We ran r2SCAN on CsCu4S3 in P4/mmm, No. 123 and found that its interband ε2 (3 eV) is 1.7 and its interband ε2 (5 eV) is 6.7. When LaScRh2Ga2 in P-3m1, No. 164 is calculated with r2SCAN, the interband ε2 (3 eV) is 12 and the interband ε2 (5 eV) is 7.5.